DFT results

Q: What does r2SCAN give for Fe3MnW2 in R-3m?
A: The N(EF) is 0.76 per eV per atom.

Task: estimate the r2SCAN result for Sc2RuRh in P4/mmm.
Answer: formation energy per atom -0.85 eV/atom

Task: estimate the r2SCAN+U result for MnCoP2O7 in P1.
Answer: average Co vibrational frequency ωav 195 cm-1, average Mn vibrational frequency ωav 178 cm-1, average P vibrational frequency ωav 642 cm-1 and average O vibrational frequency ωav 516 cm-1

Q: What does r2SCAN+rVV10 give for C14H10CuN2O8 in P-1?
A: The electron effective mass along a is 2.5 m₀.

Q: What does HSE06 give for CaY2Zn2Au in I4mm?
A: The V/N is 23.8 Å³/atom.

Task: estimate the r2SCAN+rVV10 result for HfAg2Na2Te4 in C2/m.
Answer: interband imaginary permittivity ε″ at 0.5 eV 2.4, interband imaginary permittivity ε″ at 0.75 eV 2.0, interband imaginary permittivity ε″ at 1 eV 1.5, interband imaginary permittivity ε″ at 1.25 eV 1.7, interband imaginary permittivity ε″ at 1.5 eV 5.9 and interband imaginary permittivity ε″ at 2 eV 10

Q: What does r2SCAN+SOC give for neutral V_{S} in CdAg2GeS4 in I-42m (32-atom supercell, referenced to the pure elements) (remark: doubtful: it includes the strain energy of another functional's geometry)?
A: The E_form is 2.02 eV.

Q: What does r2SCAN+U give for Ni(VO)2(PO4)2·4H2O in I4/m?
A: The formation energy per atom is -1.81 eV/atom.